Simulation summary

formula & space group & functional & colour CIELAB (L*) & colour CIELAB (a*) & colour CIELAB (b*) & colour CIELAB (C*) \\
\hline
ZnGa5 & P4/mmm & r2SCAN & 97 & 0.00 & 0.00 & 0.00 \\
Ir₄BaSi₄ & #87 & r2SCAN & 76 & -1 & 6 & 6 \\
Zr2RhSi & Pmc21 & r2SCAN & 80 & 0.00 & 4 & 4 \\
TaNbAuZn & Cmm2 & r2SCAN & 81 & 0.00 & 6 & 6 \\
Pd3BiP & Imma & r2SCAN & 78 & -2 & 0.00 & 2 \\
Al₃ZnPt₄Ca₂ & #115 & r2SCAN & 85 & -1 & 7 & 8 \\
C14 Be₂W & #194 & r2SCAN & 80 & 0.00 & 3 & 3 \\
Y3AuC2 & P63/mmc & r2SCAN & 81 & 0.00 & 2 & 2 \\
Tl8Pb & I4/mmm & r2SCAN & 88 & 1 & -3 & 3 \\
IrBa₄Se & #12 & r2SCAN+rVV10 & 55 & 2 & -2 & 3 \\
La3Ni3Ge2 & Cmcm & r2SCAN & 76 & 2 & 4 & 4 \\
Sn₃Ba₅ & #140 & r2SCAN & 73 & 1 & 8 & 8 \\
Ba2ZnGa3Ge4 & P-4m2 & r2SCAN & 79 & -1 & -3 & 3 \\
Ru₆MgSc₅ & #71 & r2SCAN & 64 & 15 & -8 & 18 \\